First-principles data

r2SCAN gives orthorhombic V<sub>3</sub>CP (Cmcm) an elastic constant (C11) of 384 GPa, an elastic constant (C12) of 158 GPa, an elastic constant (C13) of 179 GPa, an elastic constant (C22) of 302 GPa, an elastic constant (C23) of 184 GPa and an elastic constant (C33) of 450 GPa.

r²SCAN + SOC predicts that MoCrNi2 (P4/mmm) has a magnetic anisotropy energy of 0.19 meV per magnetic atom, a magnetic hardness parameter of 2.38, a bound on the energy product of 28 kJ/m³ and a spin magnetisation of 0.38 T.

r2SCAN predicts that La3Rh7P4 (C2/m) has a states at the Fermi level of 0.64 per eV per atom.

r²SCAN+SOC predicts that tetragonal Ba<sub>2</sub>P (I4/mmm) has a calculated band gap of 0.00 eV.

PET-OMAD-S (machine-learned potential) gives W3MoSi8 (P4/mmm) a lowest optical phonon at the zone centre (negative if imaginary) of 84.06 cm⁻¹.

r²SCAN + SOC gives tetragonal Al<sub>2</sub>SiTe (I-42d) (remark: The undoped crystal's own electrons and holes change the coefficient by 10 μV/K or more up to 10¹⁸ per cm³ at 900 K, and the second set's often at heavier doping and lower temperature too. Those values hang on the gap, and on giving electrons and holes the same relaxation time. r2SCAN usually makes a gap too narrow. HSE06 gives these bands a gap of 1.45 eV) a undoped conductivity over relaxation time (a, 600 K) of 9.2e-05 ×10¹⁸ per Ω m s, a undoped conductivity over relaxation time (a, 900 K) of 0.0084 ×10¹⁸ per Ω m s, a undoped conductivity over relaxation time (c, 600 K) of 5.5e-05 ×10¹⁸ per Ω m s and a undoped conductivity over relaxation time (c, 900 K) of 0.0050 ×10¹⁸ per Ω m s.

r2SCAN gives monoclinic BiPbPd<sub>2</sub> (Cm) a field gradient Vzz (Bi) of -14.8 ×10²¹ V/m², a field gradient's asymmetry (Bi) of 0.56, a quadrupole coupling size (Bi) of 151 MHz and a highest NQR line (Bi) of 24.6 MHz.

r2SCAN gives rhombohedral Al<sub>4</sub>PdRuNi<sub>2</sub> (R-3m) an interband ε2 (0.5 eV) of 41, an interband ε2 (0.75 eV) of 32, an interband ε2 (1 eV) of 36, an interband ε2 (1.25 eV) of 38, an interband ε2 (1.5 eV) of 22 and an interband ε2 (2 eV) of 11.